Calculations on SnCd6Hg3Li2Te4Se8 [P-4, #81] with r2SCAN+rVV10 yield a unit cell volume (Z = 1) of 711.1 Å³.
With HSE06, we obtain for BaSrHf2O6 [Imm2] a unit cell volume of 282.6 Å³ and a number of atoms in the cell of 20.
With r2SCAN, we obtain for Nb12KC8Se8 [P6_3/mmc, #194] a cell volume of 1033 Å³ and a number of formula units Z of 2.
Calculations on CrSbSe [P2_13, #198] with PET-OMat-S (machine-learned potential) yield a volume of the unit cell (Z = 4) of 263.6 Å³.
With r2SCAN, we obtain for RePb2NaO6 [Pa-3, #205] a unit cell volume (40 atoms) of 584.0 Å³ and a volume per atom of 14.60 Å³.
Calculations on Pb4BaTe4S [Immm, #71] with r2SCAN yield a unit-cell volume (Z = 2) of 694.1 Å³.
Calculations on IrRh5As3 [Amm2, #38] with r2SCAN yield a unit cell volume of 265.3 Å³ and a number of atoms in the cell of 18.
With SevenNet-l3i5 (machine-learned potential), we obtain for Ga6Mn5 [Immm, #71] a volume of the conventional unit cell of 301.7 Å³, a number of atoms in the cell of 22 and a volume per atom of 13.71 Å³.
Calculations on AlCaLa2 [P4/mmm, #123] with r2SCAN+SOC yield a cell volume (Z = 1) of 139.3 Å³ and a volume per atom of 34.82 Å³.
Calculations on NiLiH2 [P4/mmm, #123] with PBEsol yield a unit cell volume of 24.76 Å³ and a number of atoms in the cell of 4.
With r2SCAN, we obtain for tetragonal Ni2BaP4 a cell volume V (14 atoms) of 245.6 Å³ and a volume per atom of 17.54 Å³.
Calculations on Ra3SnSi3Se [C2/m] with r2SCAN+rVV10 yield a unit-cell volume of 1087 Å³ and a number of atoms in the cell of 32.
With PBEsol, we obtain for rock-salt lanthanum arsenide a conventional cell volume (8 atoms) of 228.4 Å³.
With r2SCAN, we obtain for Cr4NbTi [F-43m, #216] a cell volume V of 323.7 Å³ and a number of atoms in the cell of 24.
With SevenNet-0 (machine-learned potential), we obtain for IrNiCo [P3m1, #156] a unit cell volume (3 atoms) of 37.17 Å³.
With r2SCAN, we obtain for Cr6AlSi2B6 [Cmmm] a unit cell volume (30 atoms) of 267.6 Å³.
Calculations on CoFeMnSi [F-43m, #216] with PET-OMat-S (machine-learned potential) yield a unit cell volume of 175.5 Å³ and a number of formula units Z of 4.
With BLYP+D3, we obtain for GeGaPSe [P3m1] a cell volume V of 96.95 Å³ and a number of atoms in the cell of 4.
With r2SCAN, we obtain for KClF4 [I4/mcm] a cell volume V (Z = 4) of 399.8 Å³.
Calculations on LiYbAg2P2 [P-3m1] with HSE06 yield a volume of the unit cell of 106.8 Å³ and a number of formula units Z of 1.
With r2SCAN+rVV10, we obtain for Ca2Rb2SbAs [P4mm, #99] a volume of the unit cell (6 atoms) of 223.9 Å³.
Calculations on LaZnGa [P-6m2] with r2SCAN yield a unit cell volume (Z = 2) of 138.1 Å³ and a volume per atom of 23.02 Å³.
With PET-OMat-S (machine-learned potential), we obtain for Ni4PtCoFe2 [Pmm2, #25] a conventional cell volume (Z = 1) of 93.69 Å³ and a volume per atom of 11.71 Å³.
With r2SCAN, we obtain for ZnMg3S4 [P-43m, #215] a unit-cell volume of 175.0 Å³, a number of formula units Z of 1 and a volume per atom of 21.88 Å³.
Calculations on Ga5Zn2Mg4 [P2/m, #10] with r2SCAN yield a cell volume V (11 atoms) of 195.4 Å³.
With r2SCAN, we obtain for Cu3Co3Mg2C2 [P-4m2, #115] a unit cell volume (Z = 1) of 111.5 Å³.
With HSE06, we obtain for Pb2Cl5F [I4mm] a cell volume V (16 atoms) of 564.3 Å³.
With PBEsol, we obtain for Ag2OsSc2 [I4/mmm, #139] a unit cell volume of 172.4 Å³ and a number of atoms in the cell of 10.
With rVV10, we obtain for FeCd2ClBr5 [P3m1, #156] a cell volume of 244.9 Å³ and a number of atoms in the cell of 9.
With optB86b-vdW, we obtain for Mg5Hf [P2/m, #10] a volume of the conventional unit cell (6 atoms) of 130.9 Å³.
Calculations on rock-salt radium selenide with PBEsol yield a unit cell volume of 307.1 Å³ and a number of formula units Z of 4.
With HSEsol, we obtain for dimorphite (As4S3) [Pnma] a cell volume V of 761.6 Å³ and a number of atoms in the cell of 28.